crystal & symmetry & theory & remark & result & measured \\
\hline
AlAsCdGe3SSi3 & R3m, #160 & DFT (r2SCAN) & - & volume 22 Å³/atom & - \\
Ga2IrLaNi & I-4m2, #119 & DFT (r2SCAN) & - & plasma frequency 4.28 eV; rms Fermi velocity 4.35 ×10⁵ m/s; resistivity times mean free path 13.2 ×10⁻¹⁶ Ω m²; lowest plasma frequency 3.49 eV; highest plasma frequency 5.54 eV; resistivity times mean free path along best axis 8.88 ×10⁻¹⁶ Ω m² & - \\
InTeZr & P4/nmm, #129 & MACE-MPA-0 (machine-learned potential) & doubtful: it relaxed to a cell whose proportions differ from the given one's by over 8%; without LO-TO splitting & highest zone-center phonon 194 cm-1 & - \\
TaRu(111) grown on AlN(10-10), fit 2 & - & r²SCAN+rVV10 & this method failed a lab check: work of separation & work of separation 2.86 J/m² & - \\
O2Zr & P4/nbm, #125 & r²SCAN shifted to the HSE06 gap & - & refractive index at long wavelengths 2.17; electronic permittivity 4.71; refractive index at 589 nm 2.21; birefringence at long wavelengths 0.038; birefringence at 589 nm 0.041; Abbe number 40 & O2Zr (baddeleyite, P21/c): size of the birefringence = 0.07 (greatest minus least index); O2Zr (phase not stated): refractive index = 2.13, electronic permittivity = 4.84 \\
Bi2Pb2Te5 & P-3m1, #164 & r²SCAN+rVV10 & - & rms displacement along one axis at 0 K (Pb) 0.042 Å; rms displacement along one axis at 0 K (Bi) 0.039 Å; rms displacement along one axis at 0 K (Te) 0.043 Å & - \\
Au3Bi2Pd4 & C2/m, #12 & DFT (r2SCAN) & - & interband ε2 (0.5 eV) 93; interband ε2 (0.75 eV) 46; interband ε2 (1 eV) 25; interband ε2 (1.25 eV) 22; interband ε2 (1.5 eV) 24; interband ε2 (2 eV) 17 & - \\
CrRhPdPt & P4mm & DFT (r2SCAN) & - & log moment slope with log volume 1.33; hydrostatic bulk modulus 210 GPa & - \\
CoPtSi4Y2 & Amm2, #38 & DFT (r2SCAN) & - & plasma frequency 4.62 eV; rms Fermi velocity 5.66 ×10⁵ m/s; resistivity times mean free path 14.2 ×10⁻¹⁶ Ω m²; lowest plasma frequency 2.66 eV; highest plasma frequency 5.50 eV; resistivity times mean free path along best axis 9.90 ×10⁻¹⁶ Ω m² & - \\
InZn12 & I4/mmm, #139 & DFT (r2SCAN) & - & states at the Fermi level 0.30 per eV per atom & - \\
Br6PaTl2 & P2_1/c, #14 & r²SCAN+rVV10 & - & rms displacement along one axis at 0 K (Tl) 0.052 Å; rms displacement along one axis at 0 K (Pa) 0.038 Å; rms displacement along one axis at 0 K (Br) 0.058 Å & - \\
LaSi2 & P6/mmm, #191 & DFT (r2SCAN) & - & width of hyperbolic range 0.00 eV; mean interband ε2 from 800 to 2500 nm 37 & - \\